Simulation summary

Ba2ZnPN [P21/m] was studied in r²SCAN+rVV10, where its effective mass of holes in the b direction equals 0.16 m_0, its hole effective mass at 2 degrees from the crystallographic c direction equals 1.0 m_0 and its hole effective mass at 2° from the normal to the bc plane equals 33 m_0.